DFT results

| Compound | Symmetry | Case | Theory | Remark | Result |
|---|---|---|---|---|---|
| cubic Mn₄AuS₈ | F4̄3m | - | r2SCAN | - | D(EF) with spin-orbit interaction 0.35 per eV per atom |
| rhombohedral RbBe₂VF₈ | R3̄ | - | r2SCAN with spin–orbit coupling | - | spin magnetization μ₀M 0.14 T |
| monoclinic Nb₂S₃ | P2₁/m | - | r2SCAN | the magnetic order is undecided | total magnetic moment per atom 0.03 μ_B/atom |
| trigonal Cs₃Hg₂CdF₉ | P3̄m1 | - | r2SCAN | - | per-atom electron population of the occupied Cs(5p) states 6.0; mean energy of the filled cesium 5p states measured from the valence band edge -5.89 eV; per-atom electron population of the occupied Hg(5d) states 9.9; mean energy of the filled mercury 5d states measured from the valence band edge -4.21 eV; per-atom electron population of the occupied Cd(4d) states 9.9; mean energy of the filled cadmium 4d states measured from the valence band edge -5.82 eV |
| trigonal Ca₃TeSe₂ | P3̄m1 | - | r2SCAN+rVV10 | without LO-TO splitting | highest optical phonon frequency at Γ 251 1/cm |
| orthorhombic samarium tribromide | Cmcm | - | HSE06 | 4f levels left out | calculated energy gap 3.68 eV |
| orthorhombic SrCaMgAsBi | Cmc2₁ | keeping the SrCaMgAsSb lattice | GLLB-SC | - | calculated minimum vertical band gap 1.896 eV |
| rhombohedral Sr₃Cu₂Ga₇ | R3̄m | - | r2SCAN | - | ε2^inter(3 eV) 11; ε2^inter(5 eV) 5.8 |
| monoclinic Ba₄TeSeI₂ | P2/m | - | r2SCAN+rVV10 | - | Bader partial charge averaged over Ba sites 1.27 e; Bader partial charge averaged over Te sites -1.55 e; Bader partial charge averaged over Se sites -1.58 e; Bader partial charge averaged over I sites -0.96 e |
| orthorhombic Fe₁₀OF₁₉ | Amm2 | - | r2SCAN+U | - | electron density-of-states effective mass 17 m_0; conduction band effective density of states Nc at 300 K 1.8e+21 cm^-3; energy distance to the next-lowest conduction band with the same spin orientation 0.13 eV; opposite-spin CB edge relative to the overall CB minimum 1.49 eV; valence-band density-of-states effective mass 14 m_0; valence-band effective DOS at 300 K 1.4e+21 cm^-3 |
| WIr2 | Cmcm | on the lattice of WNi2 | HISS | - | density of electronic states g(E) within roughly 0.2 eV on either side of the Fermi level 0.360 states/eV per atom |
| I-42d AgGaSe2(103) on I-42d CuAlTe2(103) | - | - | r2SCAN+rVV10 with HSE06 band edges | not checked against measurements | valence band offset of AgGaSe₂ with respect to CuAlTe₂ -0.57 eV; conduction band offset of AgGaSe₂ with respect to CuAlTe₂ -1.29 eV |
| tetragonal NaRbSeO₄ | I4̄ | - | PBEsol | - | lowest ω_opt(Γ) (< 0 if imaginary) 28.80 1/cm; mean high-frequency relative permittivity 2.103; directionally averaged long-wavelength refractive index 1.450; Δn (ne − no) -0.005 |
| hexagonal Hf₄AsC₂S | P6̄m2 | keeping the Hf₄AuC₂S lattice | BEEF-vdW | - | density of electronic states g(E) within roughly 0.2 eV on either side of the Fermi level 0.303 states/eV per atom |
| BaCuAs | P63/mmc | - | r2SCAN+rVV10 | - | first moment of the normalized phonon density of states 119 1/cm; Debye temp. (from avg. phonon frequency) 229 K; largest phonon DOS gap 19 1/cm; ZPVE 22.2 meV/atom; specific isochoric heat capacity cv at T = 298 K 0.263 kJ/(kg K) |
| triclinic C₁₅H₁₇N₃O | P1̄ | - | r2SCAN+rVV10 | - | band gap pressure coefficient -50.3 meV/GPa; calculated bandgap volume deformation potential αV 0.65 eV; calculated direct-gap volume deformation potential aV 0.36 eV; bulk modulus under hydrostatic loading 12.9 GPa |